First-principles data

crystal  space group  theory  result
Ba2In3Pt4Sn  P-4m2  r2SCAN meta-GGA  energy above hull (E_hull) 9 meV per atom; cohesive energy 4.53 eV/atom; N(E_F) 0.50 per eV per atom; bare Sommerfeld coefficient 11.8 mJ/(mol K²); mass density 10.29 g/cm³; SOC-corrected formation energy -0.774 eV/atom
AgGe4Sr2Zn3  P-4m2  r2SCAN meta-GGA  energy above hull (E_hull) 26 meV per atom; cohesive energy 3.02 eV/atom; N(E_F) 0.29 per eV per atom; bare Sommerfeld coefficient 6.7 mJ/(mol K²); mass density 6.21 g/cm³